When intermetallic TaNbMn₄ in F4̄3m is calculated with r2SCAN, the total spin moment is 0.00 μB per formula unit.

We ran r2SCAN on CeAuGeH in P4/nmm and found that its magnetic moment per formula unit is 0.00 μB.

When the sodium osmium bromide Na₂OsBr₆ in Fm3̄m is calculated with HSEsol (remark: another spin order may be lower), the net moment per formula unit is 2.00 μB.

We ran r2SCAN+rVV10 on scheelite erbium orthovanadate (remark: 4f moments left out) and found that its total spin moment per formula unit is 0.00 μB.

We ran r2SCAN+rVV10 on intermetallic Y₅Tl₂Bi₂ in Cmce (remark: the magnetic order is undecided) and found that its total magnetization is 0.96 μB per formula unit.

We ran r2SCAN+rVV10 on CuCd in Pm-3m and found that its net moment per formula unit is 0.00 μB.

We ran r2SCAN on iron dioxide (FeO₂) in R3 and found that its magnetic moment is 0.00 μB/formula unit.

When the calcium manganese antimonide CaMnSb₂ in P4/nmm is calculated with r2SCAN+rVV10, the total spin moment is 0.00 μB per formula unit.

We ran r2SCAN on tetragonal Ni₁₂P₅ and found that its total spin moment per formula unit is 0.00 μB.

We ran RPBE on HfMo2 in Fd-3m and found that its magnetic moment is 0.00 μB/formula unit.

When intermetallic ScMnCo₂ in Fm3̄m is calculated with r2SCAN, the total magnetic moment is 4.43 μB/formula unit.

When the hafnium titanium ruthenium oxide Hf₈Ti₁₅RuO₄₈ in P1 is calculated with r2SCAN (remark: the magnetic order is undecided), the net magnetic moment is 2.00 μB/formula unit.

When AmAt₃ in R3̄ is calculated with r2SCAN+rVV10, the magnetic moment per formula unit is 6.0 μB.

When AgAu2O4 in I41/a is calculated with r2SCAN, the magnetic moment is 1.00 μB per formula unit.

We ran r2SCAN on the gallium aluminum nitride GaAl₂N₃ in Pnnm and found that its net magnetic moment is 0.00 μB per formula unit.

We ran r2SCAN on the niobium vanadium selenide Nb₂VSe₄ in P2₁/m and found that its total magnetization is 0.00 μB per formula unit.